First-principles data

We ran r2SCAN on PaNiC2 in P4/nmm and found that its unit cell volume (8 atoms) is 92.88 Å³.
We ran MACE-MPA-0 (machine-learned potential) on ErCuAs₂ in P4/nmm (remark: not the ground state) and found that its unit cell volume (Z = 2) is 148.4 Å³ and its volume per atom is 18.54 Å³.
We ran PBEsol on LiBaSr₃Bi₃O₁₂ in R-3m and found that its unit cell volume (hexagonal axes) is 879.4 Å³ and its number of atoms in the cell is 60.
When CuSi₂ in Fm-3m is calculated with r2SCAN, the unit cell volume is 176.6 Å³ and the number of atoms in the cell is 12.
We ran r²SCAN+rVV10 on Sn₄Se₅Te₃ in P3m1 and found that its unit cell volume (12 atoms) is 325.1 Å³ and its volume per atom is 27.09 Å³.
When FeInIrS₅ in C2/m is calculated with r²SCAN+rVV10, the unit cell volume (Z = 4) is 627.2 Å³ and the volume per atom is 19.60 Å³.
We ran r2SCAN on YScAlN3 in P3m1 and found that its unit cell volume is 68.40 Å³ and its number of atoms in the cell is 6.
When HgPbSe2 in P-4m2 is calculated with TM, the unit cell volume (Z = 2) is 270.9 Å³.
When NaInSn in R-3 is calculated with r2SCAN, the unit cell volume (hexagonal axes) is 1659 Å³ and the number of formula units Z is 18.
We ran r²SCAN+rVV10 on BaMgHg₂S₄ in I222 and found that its unit cell volume is 413.8 Å³, its number of atoms in the cell is 16 and its volume per atom is 25.86 Å³.
When rock-salt silicon carbide is calculated with r²SCAN+D3(BJ), the unit cell volume (8 atoms) is 64.53 Å³.
We ran r²SCANh on Na₂PdSe₂ in Cmc2₁ and found that its unit cell volume (20 atoms) is 448.2 Å³.
We ran r2SCAN on Ba₂ZrHfO₆ in P4/mmm and found that its unit cell volume is 147.2 Å³ and its number of atoms in the cell is 10.
When YPdAg₄ in R3m is calculated with r²SCAN-L, the unit cell volume (hexagonal axes) is 346.4 Å³ and the number of formula units Z is 3.
We ran r2SCAN on V₃Ir₃Pt₂ in Immm and found that its unit cell volume (Z = 2) is 223.5 Å³.
We ran r2SCAN on Zr₂Ir₄P₃ in P-62m and found that its unit cell volume is 546.8 Å³ and its number of formula units Z is 4.
We ran r2SCAN on PuCoGeH₂ in Cmcm and found that its unit cell volume (Z = 4) is 233.0 Å³.
We ran r2SCAN on W2Mo in Fmmm and found that its unit cell volume (12 atoms) is 190.7 Å³.
We ran PBEsol on Hf₄VCN₄ in R3m and found that its unit cell volume (hexagonal axes, 30 atoms) is 328.6 Å³ and its volume per atom is 10.95 Å³.
We ran PBE+D3(BJ) on Bi2Sr2CaCu2O8 in I4/mmm and found that its unit cell volume (30 atoms) is 429.5 Å³.
We ran r2SCAN on TaVB₃ in Cmcm and found that its unit cell volume is 182.0 Å³ and its number of formula units Z is 4.
We ran PBEsol on CdCo₃O₄ in Cm (remark: not the ground state) and found that its unit cell volume (Z = 4) is 385.0 Å³ and its volume per atom is 12.03 Å³.
When Ba₂BiInS₅ in Cmc2₁ is calculated with AM05, the unit cell volume is 971.6 Å³ and the number of formula units Z is 4.
When U₂Ru₃P in R-3m is calculated with r2SCAN, the unit cell volume (hexagonal axes) is 292.9 Å³ and the number of formula units Z is 3.
When Sr₃SiO in Pnma is calculated with SevenNet-0 (machine-learned potential), the unit cell volume is 523.5 Å³, the number of formula units Z is 4 and the volume per atom is 26.18 Å³.
When Pt₅GaP in P4/mmm is calculated with SCAN, the unit cell volume (Z = 1) is 102.2 Å³ and the volume per atom is 14.60 Å³.
We ran r2SCAN on Na₂LiTiCl₆ in P-3m1 and found that its unit cell volume (10 atoms) is 255.9 Å³ and its volume per atom is 25.59 Å³.
We ran r2SCAN on Zr₃NbN₄ in Pm-3m and found that its unit cell volume is 93.73 Å³ and its number of formula units Z is 1.
We ran PBEsol on NaLi₂VS₂Se₂ in Cmm2 and found that its unit cell volume is 495.2 Å³ and its number of formula units Z is 2.
We ran PBEsol on LuGaPAs in Pmm2 and found that its unit cell volume (4 atoms) is 102.0 Å³.
We ran TPSS on BaPtSn in P-6m2 and found that its unit cell volume is 88.66 Å³, its number of atoms in the cell is 3 and its volume per atom is 29.55 Å³.
When MgCdHgSe₃ in P3m1 is calculated with LDA, the unit cell volume (Z = 1) is 160.5 Å³ and the volume per atom is 26.75 Å³.